DFT results

We ran r2SCAN+SOC on Ga2S2Te [Cc] and found that its unit cell volume (Z = 4) is 521.9 Å³.

When Rb3Cu2PuCl9 [C2/m] is calculated with r2SCAN+rVV10, the unit cell volume (30 atoms) is 784.8 Å³ and the volume per atom is 26.16 Å³.

When AuB2 [P6/mmm] is calculated with GGA-PBEsol, the unit cell volume is 31.79 Å³ and the number of atoms in the cell is 3.

We ran GFN1-xTB (tight binding) on Al2B5N6P [R3m] and found that its unit cell volume (hexagonal axes, 42 atoms) is 352.1 Å³.

When Sr2H4SeS3 [Cm] is calculated with HSE06+D3(BJ), the unit cell volume is 427.5 Å³ and the number of atoms in the cell is 20.

When Cu4TiS4 [I-42m] is calculated with PBE+rVV10L, the unit cell volume is 312.1 Å³ and the number of atoms in the cell is 18.

We ran r²SCAN on YGeH [Cmcm] and found that its unit cell volume (12 atoms) is 187.0 Å³.

We ran r2SCAN+D4 on lanthanum hydroxide (La(OH)3) [P1] and found that its unit cell volume (7 atoms) is 72.24 Å³.

When Sr2CaPbS4 [P2/m] is calculated with GGA-PBEsol, the unit cell volume (Z = 1) is 203.4 Å³.

When Mg2TiGeO6 [R3] is calculated with r2SCANh, the unit cell volume (hexagonal axes) is 296.4 Å³ and the number of formula units Z is 3.

We ran PET-MAD-S 1.6 (machine-learned potential) on Ta5Pb [Cmmm] and found that its unit cell volume (12 atoms) is 225.0 Å³ and its volume per atom is 18.75 Å³.

We ran r²SCAN on epsilon-Au3In and found that its unit cell volume is 147.2 Å³, its number of atoms in the cell is 8 and its volume per atom is 18.40 Å³.